Simulation summary

compound  symmetry  theory  colour parameter L*  CIELAB a*  yellowness (b*)  C*
Sc4CSe3  #139  r2SCAN  57  0.00  -5  5
Sn2Y4N  #139  r2SCAN  73  -1  13  13